orthorhombic KSrNi₂N₂ [#47] by r2SCAN+rVV10 → volume of the unit cell (Z = 1) 107.6 Å³, volume per atom 17.94 Å³
orthorhombic titanium orthosilicate (TiSiO₄) [#65] by SevenNet-0 (machine-learned potential) → volume of the unit cell (12 atoms) 111.9 Å³
kagome Fe₃Sn₂ by optB86b-vdW → volume of the unit cell (hexagonal axes) 474.0 Å³, number of atoms in the cell 30
monoclinic hafnium trisulfide (HfS₃) [#11] by optB88-vdW → volume of the unit cell 165.0 Å³, number of atoms in the cell 8
tetragonal NaLaHf₂O₆ [#121] by SevenNet-l3i5 (machine-learned potential) → volume of the unit cell 270.0 Å³, number of formula units Z 2
tetragonal AlHfPd₂ [#123] by r2SCAN → volume of the unit cell (Z = 1) 63.65 Å³
rhombohedral PbGe₂I₆ [#166] by HSE06+D3 → volume of the unit cell (hexagonal axes) 965.5 Å³, number of formula units Z 3
tetragonal AgInSnSe₄ [#82] by HSE06 → volume of the unit cell (14 atoms) 406.9 Å³